DFT results

Within DFT (r2SCAN), Co4Si (I4/m, tetragonal) is found to have an ε″ (interband, 3 eV) of 10 and an ε″ (interband, 5 eV) of 6.0. Within hybrid DFT (HSE06), YRb5O4 (Pmmn, orthorhombic) is found to have a theoretical band gap E_g of 3.11 eV.